{"formula": "CeYSe2", "sg": "No. 166", "xc": "r²SCAN+rVV10", "n(Ce 5d) per atom summed over filled states": 2.1, "n(Ce 4f) per atom summed over filled states": 1.3, "occupied Ce 4f band center relative to the Fermi level [eV]": -0.51, "n(Y 4d) per atom summed over filled states": 2.1, "n(Se 4p) per atom summed over filled states": 4.5, "occupied Se 4p band center relative to the Fermi level [eV]": -4.85}
{"formula": "B2 cobalt aluminide", "sg": "No. 221", "xc": "r²SCAN", "n(Co 3d) per atom summed over filled states": 8.1, "occupied Co 3d band center relative to the Fermi level [eV]": -2.09, "n(Al 3p) per atom summed over filled states": 2.3, "occupied Al 3p band center relative to the Fermi level [eV]": -4.48}
{"formula": "C18H10Br2N2O2S", "sg": "No. 15", "xc": "r²SCAN+rVV10", "n(N 2p) per atom summed over filled states": 3.5, "occupied N 2p band centre relative to the VBM [eV]": -3.23, "n(S 3p) per atom summed over filled states": 1.7, "occupied S 3p band centre relative to the VBM [eV]": -7.23, "n(Br 4p) per atom summed over filled states": 5.0, "occupied Br 4p band centre relative to the VBM [eV]": -2.20}
{"formula": "Y3Ni4Ga4", "sg": "No. 71", "xc": "r²SCAN", "n(Y 4d) per atom summed over filled states": 2.0, "occupied Y 4d band center relative to the Fermi level [eV]": -2.36, "n(Ni 3d) per atom summed over filled states": 8.9, "occupied Ni 3d band center relative to the Fermi level [eV]": -1.87, "n(Ga 4s) per atom summed over filled states": 1.2, "occupied Ga 4s band center relative to the Fermi level [eV]": -6.71}
{"formula": "Nd2W3O12", "sg": "C2/c", "xc": "r²SCAN", "n(Nd 5d) per atom summed over filled states": 1.1, "occupied Nd 5d band centre relative to the VBM [eV]": -2.85, "n(W 5d) per atom summed over filled states": 3.1, "occupied W 5d band centre relative to the VBM [eV]": -3.69, "n(O 2p) per atom summed over filled states": 4.8, "occupied O 2p band centre relative to the VBM [eV]": -2.03}
{"formula": "RbCuSbCl6", "sg": "No. 1", "xc": "r²SCAN+U+rVV10", "n(Sb 5p) per atom summed over filled states": 2.0, "n(Cl 3p) per atom summed over filled states": 5.5, "occupied Cl 3p band centre relative to the VBM [eV]": -2.00}
{"formula": "FeNi2Pd6", "sg": "P-3", "xc": "r²SCAN", "n(Fe 3d) per atom summed over filled states": 6.4, "occupied Fe 3d band center relative to the Fermi level [eV]": -3.69, "n(Ni 3d) per atom summed over filled states": 8.7, "occupied Ni 3d band center relative to the Fermi level [eV]": -2.31, "n(Pd 4d) per atom summed over filled states": 9.3, "occupied Pd 4d band center relative to the Fermi level [eV]": -2.90}
{"formula": "manganese aluminum (MnAl)", "sg": "No. 51", "xc": "r²SCAN", "n(Mn 3d) per atom summed over filled states": 5.8, "occupied Mn 3d band center relative to the Fermi level [eV]": -2.68, "n(Al 3p) per atom summed over filled states": 2.5, "occupied Al 3p band center relative to the Fermi level [eV]": -3.85}
{"formula": "TeBrO3F5", "sg": "No. 14", "xc": "r²SCAN+rVV10", "n(Te 5s) per atom summed over filled states": 0.7, "occupied Te 5s band centre relative to the VBM [eV]": -9.94, "n(Te 5p) per atom summed over filled states": 1.0, "occupied Te 5p band centre relative to the VBM [eV]": -5.96, "n(Br 4p) per atom summed over filled states": 2.5, "occupied Br 4p band centre relative to the VBM [eV]": -5.43}
{"formula": "La2Rh2Sn3", "sg": "No. 12", "xc": "r²SCAN", "n(La 5d) per atom summed over filled states": 2.1, "occupied La 5d band center relative to the Fermi level [eV]": -2.24, "n(La 4f) per atom summed over filled states": 0.2, "occupied La 4f band center relative to the Fermi level [eV]": -1.69, "n(Rh 4d) per atom summed over filled states": 8.4, "occupied Rh 4d band center relative to the Fermi level [eV]": -2.40}
{"formula": "C20H20N2O8", "sg": "No. 2", "xc": "r²SCAN+rVV10", "n(C 2p) per atom summed over filled states": 2.7, "occupied C 2p band centre relative to the VBM [eV]": -4.68, "n(H 1s) per atom summed over filled states": 0.6, "occupied H 1s band centre relative to the VBM [eV]": -5.61, "n(O 2p) per atom summed over filled states": 4.7, "occupied O 2p band centre relative to the VBM [eV]": -2.67}
{"formula": "YSc2GaO", "sg": "No. 123", "xc": "r²SCAN", "n(Ga 4p) per atom summed over filled states": 2.7, "occupied Ga 4p band center relative to the Fermi level [eV]": -2.27, "n(O 2p) per atom summed over filled states": 4.9, "occupied O 2p band center relative to the Fermi level [eV]": -7.11}